Simulation summary

- C18H12Lu2O14 in P-1, O vacancy, site 2i at 0.36 0.55 0.33: DD-RSH-CAM (remark: further charges may be stable) transition level ε(2+/0) measured from the VBM 2.78 eV, transition level ε(2+/0) measured down from the CBM 3.11 eV
- Be2Zn2Se3Te in R3m: HSE06 calculated smallest direct gap 1.898 eV, orientationally averaged effective hole mass (harmonic average) 0.314 mₑ
- ordered NbW0.8Mo0.2 in P4/mmm: r2SCAN DOS near EF (about ±0.2 eV) 0.663 states/eV per atom, G_Hill 71.88 GPa, Young's modulus (Voigt–Reuss–Hill average) 195.9 GPa, stiffness matrix element C11 389.4 GPa, stiffness matrix element C12 168.3 GPa, stiffness matrix element C13 161.3 GPa
- Zr3Mn8Si in Cm: r2SCAN Zr 4d PDOS per atom integrated over occupied states 3.3, normalized first moment of the occupied Zr 4d projected density of states about EF -1.97 eV, Mn 3d PDOS per atom integrated over occupied states 5.7, normalized first moment of the occupied Mn 3d projected density of states about EF -2.85 eV, Si 3p PDOS per atom integrated over occupied states 3.2, normalized first moment of the occupied Si 3p projected density of states about EF -3.56 eV
- Mg3Se2S in Immm: r2SCAN+rVV10 mass per unit volume 3.76 g cm⁻³, E_hull (compound itself excluded from the hull) 10 meV per atom, cohesive energy per atom 3.86 eV/atom
- Cu2IrO5 in C2/c: r2SCAN calculated band gap 0.00 eV
- Fe3Ge2O8 in P21/c, absolute temperature 300 K: r2SCAN+U κL along a 6.3 W/m·K, κL along b 7.5 W/m·K, lattice thermal conductivity κl in the c direction 6.2 W/m·K
- Y2InGa2N5 in I4mm, cell parameters taken from Sc2InGa2N5: r2SCAN calculated smallest direct gap 0.780 eV
- CaY4ReIr2AlH24 in R3m, gap: G0W0, wavelength: 193, period: 100, width: 30, height: 150: Meep, on r2SCAN with the gap of G0W0 from r2SCAN ER of the wire-grid polarizer (WGP) at 193 nm 36.4 dB, pass-axis transmittance of the wire grid at 193 nm 23 %
- Ba8AgBi5 in I-4: r2SCAN+rVV10 V/N 42.2 Å3/atom
- Cd3FeSe4 in Pmm2: r2SCANh r2SCANh band gap 1.38 eV, difference between the direct and fundamental band gaps (r2SCANh) 0.26 eV
- Ti3Rh2IrGa3 in P-62m: r2SCAN average partial charge on titanium by Bader partitioning 1.44 e, average partial charge on rhodium by Bader partitioning -1.50 e, average partial charge on iridium by Bader partitioning -1.49 e, average partial charge on gallium by Bader partitioning 0.05 e
- Ta6Nb5 in C2/m: r2SCAN orbital-resolved DOS at EF for Ta 5d (eV⁻¹ per Ta atom) 1.10, orbital-resolved DOS at EF for Nb 4d (eV⁻¹ per Nb atom) 1.06
- Ti2Cu2GeSi in I4mm, (110) facet: r2SCAN surface energy γ 1.72 J/m²
- SrVF6 in R-3m: revPBE0 lowest Γ-point phonon frequency excluding acoustic modes (imaginary reported as negative) -604.3 1/cm
- SrZn2Sb2 in P-3m1: r2SCAN, with independent particles k (film, λ = 365 nm) 2.96, n_film(365 nm) 3.46
- Ca5Pd2Sb in I4/mcm: r2SCAN elastic constant C11 69.3 GPa, elastic constant C12 29.7 GPa, elastic constant C13 30.5 GPa, elastic constant C33 46.6 GPa, elastic constant C44 24.3 GPa, elastic constant C66 21.3 GPa
- K2Se(111) [Fm-3m]/Ga2AsP(100) [P-4m2] [zincblende (110)] junction, fit 3: r2SCAN+rVV10 with HSE06 band edges valence band discontinuity ΔEv (positive if higher in the film) 0.184 eV, conduction band discontinuity ΔEc (positive if higher in the film) 1.38 eV
- LiScSn2O6 in R3: r2SCAN one-third of the trace of the high-frequency dielectric tensor 4.042, orientationally averaged refractive index in the long-wavelength limit 2.010, birefringence Δn (ne − no) -0.037
- MgGa2S4 in I-4: r2SCAN (remark: signs depend on the cell's orientation) second harmonic generation (SHG) coefficient d14 -11.3 pm/V, second harmonic generation (SHG) coefficient d31 -1.59 pm/V
- Ga2AlBAs4 in P-42m: GFN1-xTB (tight binding) stiffness matrix element C44 42.72 GPa, Poisson's ratio (Voigt–Reuss–Hill average) 0.291, HV (empirical estimate) 5.302 GPa, longitudinal wave velocity of the polycrystalline aggregate 4.953 km/s, polycrystalline shear wave velocity 2.688 km/s, θD from the mean sound velocity 326.9 K
- Fe2Pd8Au in Immm: r2SCAN calculated Eg (with SOC) 0.00 eV
- Ga0.5625Al0.4375P/Ga0.4375Al0.5625P heterojunction, (001) orientation, at the in-plane lattice constant of GaP: HSE06+SOC conduction band discontinuity ΔEc (positive if higher in the second layer) -0.079 eV, valence band discontinuity ΔEv (positive if higher in the first layer) 0.074 eV, calculated energy gap of the first layer 2.216 eV, calculated energy gap of the second layer 2.211 eV
- MnIrGa in Pnma: r2SCAN Mn 3d PDOS per atom integrated over occupied states 5.6, normalized first moment of the occupied Mn 3d projected density of states about EF -3.19 eV, Ir 5d PDOS per atom integrated over occupied states 8.1, normalized first moment of the occupied Ir 5d projected density of states about EF -3.02 eV, Ga 4s PDOS per atom integrated over occupied states 1.2, normalized first moment of the occupied Ga 4s projected density of states about EF -7.72 eV